First-principles data

compound, symmetry, theory, remark, result
orthorhombic magnesium tin oxide MgSn₂O₃, "Pnma, orthorhombic", r2SCAN + spin-orbit coupling, -, "Sa (undoped, 600 K) -124 uV/K; Sa (undoped, 900 K) -78 uV/K; thermopower S (undoped, b direction, 600 K) -790 uV/K; thermopower S (undoped, b direction, 900 K) -527 uV/K"
Sn3TeSeS, P21/m, HSE06 + spin-orbit coupling, -, intrinsic S at room temperature -169 uV/K; intrinsic S at 600 K -180 uV/K; intrinsic S at 900 K -166 uV/K
tetragonal Ca₃BN₃, "P4/mmm, tetragonal", HSE06 + spin-orbit coupling, -, "Sa (undoped, 900 K) 25 uV/K; Seebeck coefficient Sc of the undoped material at 900 K -841 uV/K"
O3-NaRhO₂, -, r2SCAN + spin-orbit coupling, "The undoped crystal's own electrons and holes change the coefficient by 10 μV/K or more up to 10¹⁸ per cm³ at 900 K, and the second set's often at heavier doping and lower temperature too. Those values hang on the gap, and on giving electrons and holes the same relaxation time. r2SCAN usually makes a gap too narrow. HSE06 gives these bands a gap of 3.22 eV; The holes are so heavy that they may hop rather than move in bands, which the calculation assumes", "Sa (undoped, 900 K) -675 uV/K; Seebeck coefficient Sc of the undoped material at 900 K -980 uV/K"
orthorhombic potassium copper arsenide K₂CuAs, "Cmcm, orthorhombic", r2SCAN + spin-orbit coupling, "The undoped crystal's own electrons and holes change the coefficient by 10 μV/K or more up to 10¹⁸ per cm³ at 900 K, and the second set's often at heavier doping and lower temperature too. Those values hang on the gap, and on giving electrons and holes the same relaxation time. r2SCAN usually makes a gap too narrow. HSE06 gives these bands a gap of 1.87 eV", intrinsic S at 900 K -670 uV/K
rhombohedral Bi, -, HSE06 + spin-orbit coupling, -, intrinsic S at room temperature -76 uV/K; intrinsic S at 600 K -48 uV/K; intrinsic S at 900 K -24 uV/K
rock-salt ErAs, -, HSE06 hybrid DFT, -, intrinsic S at room temperature -6 uV/K; intrinsic S at 600 K -10 uV/K; intrinsic S at 900 K -14 uV/K
orthorhombic zinc tin phosphide ZnSnP₁₄, "Pnma, orthorhombic", HSE06 hybrid DFT, -, "Sa (undoped, 900 K) -54 uV/K; thermopower S (undoped, b direction, 900 K) -617 uV/K; Seebeck coefficient Sc of the undoped material at 900 K -300 uV/K"
monoclinic barium bismuth oxide Ba₄Bi₂O, "P2₁/m, monoclinic", r2SCAN + spin-orbit coupling, "The undoped crystal's own electrons and holes change the coefficient by 10 μV/K or more up to 10¹⁸ per cm³ at 600 K and up to 10¹⁹ at 900 K, and the second set's often at heavier doping and lower temperature too. Those values hang on the gap, and on giving electrons and holes the same relaxation time. r2SCAN usually makes a gap too narrow. HSE06 gives these bands a gap of 0.61 eV", intrinsic S at room temperature -273 uV/K; intrinsic S at 600 K -135 uV/K; intrinsic S at 900 K -95 uV/K
Sr2Zn2O2TeS, P3m1, HSE06 + spin-orbit coupling, -, "Sa (undoped, 900 K) -54 uV/K; Seebeck coefficient Sc of the undoped material at 900 K -847 uV/K"
Ba2SiN2, Cmce, r2SCAN + spin-orbit coupling, "The undoped crystal's own electrons and holes change the coefficient by 10 μV/K or more up to 10²⁰ per cm³ at 300 K, up to 10²⁰ at 600 K and up to 10²¹ at 900 K, and the second set's often at heavier doping and lower temperature too. Those values, of which some even have their sign reversed, hang on the overlap, and on giving electrons and holes the same relaxation time. r2SCAN can close a real gap", Seebeck coefficient Sc of the undoped material at room temperature 5 uV/K; Seebeck coefficient Sc of the undoped material at 600 K 5 uV/K; Seebeck coefficient Sc of the undoped material at 900 K 6 uV/K
IrBiAs, P21/c, HSE06 + spin-orbit coupling, -, "thermopower S at room temperature (undoped, direction of third-highest electrical conductivity) 95 uV/K; thermopower S at 600 K (undoped, direction of third-highest electrical conductivity) 110 uV/K; thermopower S at 900 K (undoped, direction of third-highest electrical conductivity) 87 uV/K"
AuGa5Te8, C2, r2SCAN + spin-orbit coupling, "The undoped crystal's own electrons and holes change the coefficient by 10 μV/K or more up to 10¹⁸ per cm³ at 300 K, up to 10¹⁹ at 600 K and up to 10²⁰ at 900 K, and the second set's often at heavier doping and lower temperature too. Those values, of which some even have their sign reversed, hang on the gap, and on giving electrons and holes the same relaxation time. r2SCAN usually makes a gap too narrow. HSE06 gives these bands a gap of 0.44 eV", intrinsic S at room temperature -118 uV/K; intrinsic S at 600 K -96 uV/K; intrinsic S at 900 K -85 uV/K
HgCdS2, R3m, HSE06 + spin-orbit coupling, -, intrinsic S at 600 K -662 uV/K; intrinsic S at 900 K -418 uV/K
orthorhombic calcium palladium germanide Ca₂Pd₂Ge, "Fdd2, orthorhombic", HSE06 + spin-orbit coupling, -, Seebeck coefficient Sc of the undoped material at room temperature -101 uV/K; Seebeck coefficient Sc of the undoped material at 600 K -116 uV/K; Seebeck coefficient Sc of the undoped material at 900 K -94 uV/K
Ba5P4, Cmce, r2SCAN + spin-orbit coupling, "The undoped crystal's own electrons and holes change the coefficient by 10 μV/K or more up to 10¹⁸ per cm³ at 900 K, and the second set's often at heavier doping and lower temperature too. Those values hang on the gap, and on giving electrons and holes the same relaxation time. r2SCAN usually makes a gap too narrow. HSE06 gives these bands a gap of 1.52 eV", intrinsic S at 600 K 483 uV/K; intrinsic S at 900 K 298 uV/K
tetragonal magnesium zinc tin selenide MgZnSnSe₄, "I-4, tetragonal", r2SCAN + spin-orbit coupling, -, intrinsic S at 900 K -555 uV/K
CoTaTe2, P3m1, HSE06 + spin-orbit coupling, -, "Sa (undoped, 600 K) -10 uV/K; Sa (undoped, 900 K) 35 uV/K; Seebeck coefficient Sc of the undoped material at 600 K 377 uV/K; Seebeck coefficient Sc of the undoped material at 900 K 282 uV/K"
orthorhombic CaCuScSeS₂, "Cmcm, orthorhombic", r2SCAN + spin-orbit coupling, "The undoped crystal's own electrons and holes change the coefficient by 10 μV/K or more up to 10¹⁸ per cm³ at 900 K, and the second set's often at heavier doping and lower temperature too. Those values hang on the gap, and on giving electrons and holes the same relaxation time. r2SCAN usually makes a gap too narrow. HSE06 gives these bands a gap of 1.64 eV", "Sa (undoped, 600 K) -99 uV/K; Sa (undoped, 900 K) -110 uV/K; thermopower S (undoped, b direction, 600 K) -666 uV/K; thermopower S (undoped, b direction, 900 K) -454 uV/K; Seebeck coefficient Sc of the undoped material at 600 K 458 uV/K; Seebeck coefficient Sc of the undoped material at 900 K 377 uV/K"
tetragonal strontium platinum germanide SrPtGe₃, "I4mm, tetragonal", HSE06 + spin-orbit coupling, -, "Sa (undoped, 300 K) -4 uV/K; Sa (undoped, 600 K) -9 uV/K; Sa (undoped, 900 K) -15 uV/K; Seebeck coefficient Sc of the undoped material at room temperature 2 uV/K; Seebeck coefficient Sc of the undoped material at 600 K 4 uV/K; Seebeck coefficient Sc of the undoped material at 900 K 7 uV/K"
ZnSnSbAs, Cc, HSE06 + spin-orbit coupling, -, intrinsic S at room temperature -456 uV/K; intrinsic S at 600 K -261 uV/K; intrinsic S at 900 K -194 uV/K
hexagonal ZnIn₂S₄, "P-3m1, trigonal", r2SCAN + spin-orbit coupling, "The undoped crystal's own electrons and holes change the coefficient by 10 μV/K or more up to 10¹⁹ per cm³ at 600 K and up to 10²⁰ at 900 K, and the second set's often at heavier doping and lower temperature too. Those values, of which some even have their sign reversed, hang on the gap, and on giving electrons and holes the same relaxation time. r2SCAN usually makes a gap too narrow. HSE06 gives these bands a gap of 1.00 eV", "Sa (undoped, 300 K) -678 uV/K; Sa (undoped, 600 K) -346 uV/K; Sa (undoped, 900 K) -229 uV/K"
Ba2CaSnTe4, P2/m, r2SCAN + spin-orbit coupling, -, "intrinsic Seebeck coefficient along the direction of highest electrical conductivity at 900 K -649 uV/K; intrinsic thermopower along the second most conductive direction at 900 K -592 uV/K; thermopower S at 900 K (undoped, direction of third-highest electrical conductivity) -776 uV/K"
hexagonal Ba₃Ir(CN)₃, "P6₃/m, hexagonal", r2SCAN + spin-orbit coupling, "The undoped crystal's own electrons and holes change the coefficient by 10 μV/K or more up to 10¹⁸ per cm³ at 600 K and up to 10¹⁹ at 900 K, and the second set's often at heavier doping and lower temperature too. Those values, of which some even have their sign reversed, hang on the gap, and on giving electrons and holes the same relaxation time. r2SCAN usually makes a gap too narrow. HSE06 gives these bands a gap of 1.15 eV", intrinsic S at 600 K -276 uV/K; intrinsic S at 900 K -209 uV/K